DFT results

Formula  Space group  Theory  Result
Rb2PdF3Br  Amm2  r2SCAN+SOC  unit cell volume 316.0 Å³; number of atoms in the cell 14; volume per atom 22.57 Å³
omeiite (As<sub>2</sub>Os)  -  GGA-PBE  unit cell volume (6 atoms) 104.5 Å³; volume per atom 17.42 Å³
Sb<sub>2</sub>Te<sub>3</sub>Y<sub>4</sub>  P-43m, No. 215  GGA-PBE  conventional cell volume 369.6 Å³; number of formula units Z 1
Ag2HgSiSe4  Pmn21  HSE06  conventional cell volume 416.3 Å³; number of formula units Z 2; volume per atom 26.02 Å³
w-boron nitride  -  GGA-PBEsol  unit cell volume (Z = 2) 23.54 Å³
Sb<sub>2</sub>OS<sub>2</sub> (antimony oxysulfide)  C2, No. 5  r2SCAN+rVV10  conventional cell volume (Z = 2) 222.8 Å³; volume per atom 22.28 Å³
wurtzite BeO  P63mc  GGA-PBEsol  cell volume 27.56 Å³; number of formula units Z 2; volume per atom 6.889 Å³
Al<sub>3</sub>AsGaP<sub>3</sub>  Pmm2, No. 25  GGA-PBE  volume of the unit cell 172.0 Å³; number of formula units Z 1